Calculated properties

[DFT (PBEsol)] Mg₂Mn₂Te₃Se (Fmm2) (remark: not the ground state): total spin moment per formula unit = 10.0 μB
[DFT (PBEsol)] MnPt₅ (P2/m) (remark: another spin order may be lower): total spin moment per formula unit = 4.58 μB
[r2SCAN meta-GGA] Cu3PSe4 (Pmn21): total spin moment per formula unit = 0.00 μB
[r2SCAN+rVV10] Ir₃Co₅ (Cmm2) (remark: another spin order may be lower): total spin moment per formula unit = 10.35 μB
[r2SCAN+SOC] CrFe3Te4 (P-43m) (remark: another spin order may be lower): total spin moment per formula unit = 10.01 μB
[DFT (PBEsol)] ScSbCo₂O₆ (R3) (remark: not the ground state): total spin moment per formula unit = 6.0 μB
[r2SCAN meta-GGA] Ge₃N₄ (P-3m1): total spin moment per formula unit = 0.00 μB
[r2SCAN meta-GGA] MgTaOs₂ (Fm-3m): total spin moment per formula unit = 0.00 μB